According to DFT (r2SCAN), Ca<sub>2</sub>CuAg (Amm2, orthorhombic) has a cell volume V (8 atoms) of 202.2 Å³.

At the r2SCAN+D4 level, YAsPoTe<sub>3</sub> (P4mm, tetragonal) shows a unit cell volume (Z = 1) of 178.7 Å³.

According to MACE-MPA-0+D3(BJ) (machine-learned potential), Sn3ZrSe8 (P-3m1) has a unit cell volume (12 atoms) of 305.8 Å³.

At the DFT (r2SCAN) level, CsSnI3 (I4/mcm) shows a unit cell volume of 950.6 Å³, a number of atoms in the cell of 20 and a volume per atom of 47.53 Å³.

According to DFT (PBEsol), HfPtGe (Pnma) has a cell volume V of 198.3 Å³ and a number of atoms in the cell of 12.

According to rev-vdW-DF2, SiTe (Cmc21) has a unit cell volume (8 atoms) of 226.5 Å³ and a volume per atom of 28.31 Å³.

At the DFT (r2SCAN) level, Mo<sub>2</sub>Ru<sub>3</sub>Ag<sub>3</sub> (Amm2, orthorhombic) shows a unit cell volume of 246.8 Å³ and a number of atoms in the cell of 16.

According to r2SCAN+rVV10, Cd<sub>3</sub>BeS<sub>4</sub> (I-42m, tetragonal) has a unit-cell volume of 348.3 Å³, a number of formula units Z of 2 and a volume per atom of 21.77 Å³.

At the PET-MAD-S 1.6 (machine-learned potential) level, Pb<sub>4</sub>SSe<sub>3</sub> (R-3m, rhombohedral) shows a volume of the conventional unit cell (hexagonal axes) of 692.5 Å³, a number of atoms in the cell of 24 and a volume per atom of 28.86 Å³.

According to DFT (PBE), rock salt lutetium monosulfide has a unit cell volume of 155.3 Å³ and a number of atoms in the cell of 8.

According to DFT (PBEsol), tantalum nitride (P6<sub>3</sub>mc, hexagonal) has a unit cell volume of 51.21 Å³ and a number of atoms in the cell of 4.

According to PET-OMAD-S (machine-learned potential), GaAlN<sub>2</sub> (P3m1, trigonal) has a cell volume V of 43.72 Å³ and a number of atoms in the cell of 4.

According to DFT (PBEsol), Y<sub>4</sub>AsBiSb<sub>2</sub> (Cmmm, orthorhombic) has a unit cell volume (16 atoms) of 443.7 Å³.

According to MACE-MPA-0 (machine-learned potential), ScTi3N4 (Pm-3m) has a unit-cell volume (8 atoms) of 80.23 Å³.

At the DFT (r2SCAN) level, YbPt<sub>2</sub>B (P6<sub>2</sub>22, hexagonal) shows a conventional cell volume (Z = 3) of 192.7 Å³.

At the DFT (r2SCAN) level, BaAlNpN3 (Cmcm) shows a cell volume V of 414.2 Å³, a number of formula units Z of 4 and a volume per atom of 17.26 Å³.

According to DFT (r2SCAN), BAl<sub>2</sub>Sb<sub>3</sub> (I-4m2, tetragonal) has a volume of the conventional unit cell of 307.4 Å³, a number of formula units Z of 2 and a volume per atom of 25.62 Å³.

According to DFT (r2SCAN), ThOsSi<sub>3</sub> (I4mm, tetragonal) has a unit cell volume of 179.2 Å³ and a number of formula units Z of 2.

At the MACE-MPA-0 (machine-learned potential) level, Na2PdI6 (I4/mmm) (remark: doubtful: it relaxed to a cell whose proportions differ from the given one's by over 8%) shows a unit-cell volume of 664.9 Å³ and a number of formula units Z of 2.

According to DFT (PBE), Lu(CN<sub>2</sub>)Cl (Cmmm, orthorhombic) has a unit cell volume (20 atoms) of 393.4 Å³ and a volume per atom of 19.67 Å³.

At the DFT (r2SCAN) level, MgZr<sub>3</sub>N (Pm-3m, cubic) shows a unit cell volume of 92.26 Å³, a number of atoms in the cell of 5 and a volume per atom of 18.45 Å³.

At the DFT-LDA level, ScSbO<sub>4</sub> (Cmmm, orthorhombic) shows a volume of the conventional unit cell (Z = 2) of 138.5 Å³.

According to DFT (PBEsol), ScAl4As3Se3 (Pmm2) has a conventional cell volume of 275.4 Å³ and a number of atoms in the cell of 11.

At the PET-OMat-S (machine-learned potential) level, MgCuPI (P4/mmm) shows a conventional cell volume (Z = 1) of 83.37 Å³ and a volume per atom of 20.84 Å³.

According to EDIP (force field), SiC (P3m1) has a unit cell volume of 103.8 Å³ and a number of formula units Z of 5.

At the r2SCAN+D3(BJ)-ATM level, MgZnSnO4 (Imma) shows a cell volume of 316.8 Å³ and a number of atoms in the cell of 28.

At the DFT (r2SCAN) level, holmium hexaboride (Pm-3m, cubic) shows a volume of the conventional unit cell (7 atoms) of 67.83 Å³.

According to DFT (PBEsol), Pt<sub>4</sub>Ge (Cmmm, orthorhombic) has a unit cell volume (10 atoms) of 158.8 Å³ and a volume per atom of 15.88 Å³.

At the HSE12s level, TaNiAs (P6<sub>3</sub>/mmc, hexagonal) shows a unit cell volume of 85.03 Å³ and a number of atoms in the cell of 6.

According to DFT (r2SCAN), CeRh<sub>3</sub>B<sub>2</sub> (P6/mmm, hexagonal) has a unit cell volume of 79.92 Å³ and a number of formula units Z of 1.

According to r2SCAN+D3(BJ), scandium monoxide (R-3m, rhombohedral) has a volume of the conventional unit cell (hexagonal axes) of 168.8 Å³ and a number of atoms in the cell of 12.

According to hybrid DFT (HSE06), Cr<sub>3</sub>Pt<sub>2</sub>Au<sub>3</sub> (Cmmm, orthorhombic) (remark: not the ground state) has a unit cell volume (16 atoms) of 260.1 Å³.